Simulation summary

compound & space group & theory & remark & result \\
\hline
cubic antiperovskite MgNi$_3$C & - & r²SCAN & - & mean Bader basin volume (Mg) 5.3 Å³; mean Bader basin volume (Ni) 13.5 Å³; mean Bader basin volume (C) 8.4 Å³ \\
Zn$_3$Ga$_2$Al$_3$ & Cmcm & r²SCAN & - & unscreened plasma energy of free electrons 8.03 eV; least unscreened plasma energy over polarisations 6.87 eV; lowest plasmon 13.94 eV; plasmonic quality −ε1/ε2 at 633 nm 0.92; sunlight absorbed by an opaque piece 15 %; daylight through a 10 nm film 8 % \\
LaPdPtGe$_2$ & P4/nmm & r²SCAN & metallic, and in good metals electrons carry most of the heat & bulk over shear modulus 2.87; longitudinal sound speed 4.34 km/s; transverse sound speed 2.12 km/s; mean sound speed 2.38 km/s; Debye temperature 263 K; minimum lattice thermal conductivity 0.66 W/(m K) \\
NbIr$_3$Ga$_2$ & P4/mmm & r²SCAN & - & reflectance (450 nm) 45 %; reflectance (550 nm) 57 %; reflectance (633 nm) 53 %; reflectance (650 nm) 53 % \\